Calculated properties

Task: estimate the r²SCAN+U result for triclinic SrCo2(PO4)2 (P-1, triclinic).
Answer: EFG tensor eigenvalue V_zz for Sr 4.26 ×10²¹ V/m², (V_xx − V_yy)/V_zz at the Sr site 0.92, unsigned quadrupole coupling constant (QCC) of Sr 31.4 MHz and highest Sr NQR frequency 4.86 MHz